Q: What does r2SCAN meta-GGA give for MoV₄ [R3̄m] (remark: the magnetic order is undecided)?
A: The maximum local magnetic moment is 0.60 μB, the magnetic polarization J is 0.00 T, the magnitude of the spin polarisation of the Fermi-level density of states is 0.00 % and the magnetic energy difference ΔE = E_other − EFM (lowest-energy other order) is -3.5 meV per magnetic atom.

Task: estimate the r2SCAN meta-GGA result for Au4ZnBi [P4/mmm].
Answer: ΔHf 0.00 eV per atom

Q: What does AM05 give for HgNiSn₂U₂ [P6̄m2]?
A: The calculated E_gap is 0.00 eV.

Task: estimate the r2SCAN meta-GGA result for Ag3PoF7 [Cm].
Answer: mean Bader basin volume V_Bader of Ag 19.1 Å³, mean Bader basin volume V_Bader of Po 14.5 Å³ and mean Bader basin volume V_Bader of F 13.9 Å³